Hf2FeAu in P4/mmm was studied in DFT (r2SCAN), where its absorption of a small sphere in water (400 to 700 nm) equals 17 μm²/μm³ and its absorption of a small sphere in water (700 to 1350 nm) equals 6.9 μm²/μm³. Within DFT (r2SCAN), a neutral V_Y center in tetragonal In9 Li2 Y5 in No. 129 (site 2c at 0.25 0.25 0.67, Y-rich) is found to have a unrelaxed formation energy of 2.38 eV. Interstitial Li in beta-Li3PO4 in Pmn21 (in the growth that favours it most) was studied in r2SCAN with HSE06 band edges (remark: further charges may be stable), where its formation energy with Fermi level at valence band top (charge +1) equals -3.43 eV. Free holes in rhombohedral Na1 S2 Y1 in No. 166 was studied in r2SCAN + spin-orbit coupling, where its Seebeck coefficient at 300 K (doping 1e+18 per cm³) equals 570 μV/K, its Seebeck coefficient at 300 K (doping 1e+19 per cm³) equals 377 μV/K, its Seebeck coefficient at 300 K (doping 1e+20 per cm³) equals 215 μV/K and its Seebeck coefficient at 300 K (doping 1e+21 per cm³) equals 97 μV/K. Within DFT (r2SCAN), a rhombohedral Cl12 N1 Sc7(10-10) slab in No. 148 is found to have a work function of 4.06 eV. Within DFT (r2SCAN), a monoclinic C3 Tb2 W2(001) slab in No. 12 is found to have a surface energy of 2.03 J/m2. rhombohedral Mg2 Mn1 O6 W1 in No. 146 was studied in r2SCAN+U, where its electron mass (in the ab plane) equals 2.2 m_e and its electron mass (along c) equals 14 m_e. tetragonal Cu1 Ru1 Ti2 in No. 123 was studied in DFT (r2SCAN), where its density equals 7.505 g/cm³, its mean distance to the nearest neighbour equals 2.650 Å, its lattice constant a equals 3.066 Å, its lattice constant c equals 18.38 Å and its mean distance from the Ti site to its 14 nearest neighbours equals 2.831 Å. Within DFT (r2SCAN), Ti10NiSnSb4 in I422 is found to have a mean interband ε2 from 800 to 2500 nm of 40. BiCoRuO6 in P312 was studied in r2SCAN+U, where its mean on site force constant (Bi) equals 135 N/m, its mean on site force constant (Co) equals 447 N/m, its mean on site force constant (Ru) equals 534 N/m and its mean on site force constant (O) equals 196 N/m. LiNbO3-type ZnSnO3 in R3c was studied in DFT (r2SCAN), where its highest mode slope equals 5.3 cm-1/GPa, its highest mode Gruneisen parameter equals 1.45, its least Gruneisen parameter of modes from 50 cm-1 equals 0.56 and its bulk modulus equals 193 GPa. Ca5Cu2 in C2/c was studied in DFT (r2SCAN), where its resistivity times mean free path along worst axis equals 23.0 ×10⁻¹⁶ Ω m².